{"compound": "MnHfN2", "space_group": "P3m1", "method": "r2SCAN+U", "total magnetic moment per formula unit [μB]": 0.00}
{"compound": "NaCl-type scandium phosphide", "method": "r2SCAN+rVV10", "total magnetic moment per formula unit [μB]": 0.00}
{"compound": "MnMo2O6", "space_group": "P4_2/mnm", "method": "r2SCAN+U", "total magnetic moment per formula unit [μB]": 7.00}
{"compound": "BaNb2O4", "space_group": "Pbcm", "method": "HSE06 hybrid DFT", "total magnetic moment per formula unit [μB]": 0.00}
{"compound": "WVMo2S8", "space_group": "P-6m2", "method": "HISS", "remark": "another spin order may be lower", "total magnetic moment per formula unit [μB]": 1.02}
{"compound": "Hf3CN2", "space_group": "P-3m1", "method": "r2SCAN meta-GGA", "total magnetic moment per formula unit [μB]": 0.00}
{"compound": "Th4Ge3S", "space_group": "R-3m", "method": "r2SCAN+rVV10", "total magnetic moment per formula unit [μB]": 0.00}
{"compound": "RbKWO4", "space_group": "Cm", "method": "r2SCAN meta-GGA", "total magnetic moment per formula unit [μB]": 0.00}
{"compound": "GePH4Cl3", "space_group": "R3m", "method": "r2SCAN+rVV10", "total magnetic moment per formula unit [μB]": 0.00}
{"compound": "tetragonal CuRh2O4", "method": "r2SCAN meta-GGA", "total magnetic moment per formula unit [μB]": 1.00}
{"compound": "InP", "space_group": "P42/mnm", "method": "r2SCAN+rVV10", "total magnetic moment per formula unit [μB]": 0.00}
{"compound": "ScRhAs", "space_group": "F-43m", "method": "r2SCAN meta-GGA", "total magnetic moment per formula unit [μB]": 0.00}
{"compound": "RbNbTeO6", "space_group": "Imma", "method": "r2SCAN meta-GGA", "total magnetic moment per formula unit [μB]": 0.00}
{"compound": "FeCo2Ni", "space_group": "P4/mmm", "method": "DFT (PBEsol)", "total magnetic moment per formula unit [μB]": 6.34}
{"compound": "ZrV2O5", "space_group": "Cmcm", "method": "r2SCAN+U", "remark": "the magnetic order is undecided", "total magnetic moment per formula unit [μB]": 4.0}
{"compound": "RbMgCrF6", "space_group": "P312", "method": "DFT (PBEsol)", "remark": "another spin order may be lower", "total magnetic moment per formula unit [μB]": 3.00}
{"compound": "Ga5Sb2", "space_group": "R-3m", "method": "rev-vdW-DF2", "total magnetic moment per formula unit [μB]": 0.00}
{"compound": "FrCs2AgAt4", "space_group": "I-42m", "method": "r2SCAN meta-GGA", "total magnetic moment per formula unit [μB]": 0.00}
{"compound": "SrSiN2", "space_group": "P2_1/c", "method": "DFT (PBE)", "total magnetic moment per formula unit [μB]": 0.00}
{"compound": "LaVI5O16", "space_group": "P2_1/c", "method": "r2SCAN meta-GGA", "total magnetic moment per formula unit [μB]": 1.00}
{"compound": "NaGaGeAs2", "space_group": "P6_3mc", "method": "r2SCAN meta-GGA", "total magnetic moment per formula unit [μB]": 0.00}
{"compound": "MoAu5", "space_group": "Cmmm", "method": "DFT (PBEsol)", "remark": "not the ground state", "total magnetic moment per formula unit [μB]": 1.73}
{"compound": "InAlV2O8", "space_group": "P-3m1", "method": "PBE+U", "total magnetic moment per formula unit [μB]": 0.00}
{"compound": "Zr3Ta6PbSnC7", "space_group": "P-3m1", "method": "r2SCAN meta-GGA", "total magnetic moment per formula unit [μB]": 0.00}